crystal & space group & theory & remark & result \\
\hline
Sn$_3$Cl$_4$Br$_2$ & P$\bar{3}$m1 & SCAN+rVV10 & - & cell volume 274.6 Å³; number of formula units Z 1 \\
CeP$_2$ & P2$_1$/c & MACE-MPA-0 (machine-learned potential) & - & unit cell volume (Z = 4) 244.9 Å³ \\
Sc6Zr3S2O & C2/m & r²SCAN & - & volume of the unit cell (24 atoms) 490.4 Å³; volume per atom 20.43 Å³ \\
NbTaTi$_2$Si$_4$ & Pmmm & GGA-PBEsol & - & conventional cell volume 118.9 Å³; number of formula units Z 1; volume per atom 14.86 Å³ \\
In3Sb3SeTe5S3 & Cm & MACE-MPA-0+D3(BJ) (machine-learned potential) & - & cell volume V 833.6 Å³; number of formula units Z 2; volume per atom 27.79 Å³ \\
Sr$_2$Pd$_3$Au$_3$Ga$_2$ & C2/m & GGA-PBEsol & - & unit-cell volume (20 atoms) 400.3 Å³ \\
HfNbMo$_4$ & P4mm & r²SCAN & - & conventional cell volume (6 atoms) 100.6 Å³ \\
Ge$_2$SeS$_3$ & Pmc2$_1$ & PET-OMat-S (machine-learned potential) & - & volume of the unit cell 254.1 Å³; number of atoms in the cell 12 \\
ZrMo2ReS8 & P3m1 & GFN1-xTB (tight binding) & doubtful: it relaxed to a cell whose proportions differ from the given one's by over 8% & unit cell volume (Z = 1) 221.2 Å³; volume per atom 18.43 Å³ \\
Tl$_4$CdZn$_5$Te$_8$ & C2 & r²SCAN & - & unit-cell volume 1085 Å³; number of formula units Z 2; volume per atom 30.14 Å³ \\
Pb3HgMgTe5 & R3m & GGA-PBE & - & unit cell volume (hexagonal axes, 30 atoms) 971.9 Å³ \\
CdS & P6$_3$/mmc & GGA-PBE & - & unit cell volume (Z = 2) 84.05 Å³; volume per atom 21.01 Å³ \\
HfZrN$_2$Se & P$\bar{3}$m1 & r²SCAN & - & volume of the unit cell (20 atoms) 302.4 Å³ \\
NbAs & I4$_1$md & PET-OMAD-S (machine-learned potential) & - & unit-cell volume 137.6 Å³; number of formula units Z 4 \\
Hg$_3$(SeO$_4$)(TeO$_3$)$_2$ & P2$_1$ & r2SCAN+rVV10 & - & volume of the unit cell (32 atoms) 479.0 Å³; volume per atom 14.97 Å³ \\
Ga$_3$SiCN$_3$ & Pm & r²SCAN & - & unit cell volume 88.48 Å³; number of atoms in the cell 8 \\
VMoB2 & P-1 & PET-OMat-S (machine-learned potential) & - & unit cell volume 78.21 Å³; number of formula units Z 2 \\
HfSe$_3$ & P2$_1$/m & HSE06+D3 & - & cell volume V (Z = 2) 189.6 Å³ \\
Hf$_2$ZrNbO$_8$ & Amm2 & SevenNet-l3i5 (machine-learned potential) & - & conventional cell volume (Z = 2) 273.4 Å³; volume per atom 11.39 Å³ \\
GeS & R3m & r²SCAN & doubtful: it relaxed to a cell whose proportions differ from the given one's by over 8% & volume of the unit cell (hexagonal axes, 6 atoms) 127.9 Å³ \\
Sc8As3PSe4 & R-3m & r²SCAN & - & unit cell volume (hexagonal axes, Z = 3) 974.4 Å³; volume per atom 20.30 Å³ \\
TiNbS$_4$ & I4$_1$/a & GGA-PBEsol & - & unit cell volume 438.3 Å³; number of formula units Z 4; volume per atom 18.26 Å³ \\
MgScRhPd & F-43m & r²SCAN & - & volume of the conventional unit cell 257.9 Å³; number of atoms in the cell 16 \\
Pt$_4$SiGe & P$\bar{6}$m2 & MACE-MPA-0 (machine-learned potential) & - & volume of the conventional unit cell 91.78 Å³; number of formula units Z 1; volume per atom 15.30 Å³ \\